DFT results

Hg<sub>2</sub>AgTe<sub>2</sub>I (space group Imm2) was studied in r²SCAN with spin-orbit coupling, where its Rashba parameter at the conduction band minimum (r2SCAN) equals 1.07 eV Å, its fraction of the CBM spin texture along a single axis (r2SCAN) equals 59 %, its overall single-axis fraction of the CBM spin texture (r2SCAN) equals 59 % and its r2SCAN VBM valley splitting equals 0.000 meV.